| crystal | space group | method | result |
|---|---|---|---|
| CaLaCuFeO6 | Pc | r²SCAN+U | states at the Fermi level per eV per atom of its element (Ca 3d) 0.010; states at the Fermi level per eV per atom of its element (La 5d) 0.011; states at the Fermi level per eV per atom of its element (La 4f) 0.005; states at the Fermi level per eV per atom of its element (Cu 3d) 0.25; states at the Fermi level per eV per atom of its element (Fe 3d) 0.21; states at the Fermi level per eV per atom of its element (O 2p) 0.16 |
| Cd3 Os1 Sc4 | P4/mmm, no. 123 | r²SCAN | states at the Fermi level per eV per atom of its element (Sc 3d) 0.92; states at the Fermi level per eV per atom of its element (Os 5d) 0.19; states at the Fermi level per eV per atom of its element (Cd 4d) 0.016 |
| B2 La3 Pd7 | R-3m, no. 166 | r²SCAN | states at the Fermi level per eV per atom of its element (La 5d) 0.88; states at the Fermi level per eV per atom of its element (La 4f) 0.11; states at the Fermi level per eV per atom of its element (Pd 4d) 0.28; states at the Fermi level per eV per atom of its element (B 2p) 0.41 |
| Sc2Co7 | C2/m | r²SCAN | states at the Fermi level per eV per atom of its element (Sc 3d) 0.55; states at the Fermi level per eV per atom of its element (Co 3d) 0.85 |
| Ba2 In5 Mg3 | P-4m2, no. 115 | r²SCAN | states at the Fermi level per eV per atom of its element (Ba 5d) 0.63; states at the Fermi level per eV per atom of its element (In 5s) 0.056; states at the Fermi level per eV per atom of its element (In 5p) 0.41 |
| Al1 Ir5 Sc4 | P4/mmm, no. 123 | r²SCAN | states at the Fermi level per eV per atom of its element (Sc 3d) 0.044; states at the Fermi level per eV per atom of its element (Ir 5d) 0.22; states at the Fermi level per eV per atom of its element (Al 3p) 0.090 |
| C3 Cr2 Tm2 | C2/m, no. 12 | r²SCAN | states at the Fermi level per eV per atom of its element (Tm 5d) 0.25; states at the Fermi level per eV per atom of its element (Cr 3d) 0.84; states at the Fermi level per eV per atom of its element (C 2p) 0.081 |
| Mn2PdAu | Pmmm | r²SCAN | states at the Fermi level per eV per atom of its element (Mn 3d) 0.20; states at the Fermi level per eV per atom of its element (Pd 4d) 0.11; states at the Fermi level per eV per atom of its element (Au 5d) 0.064 |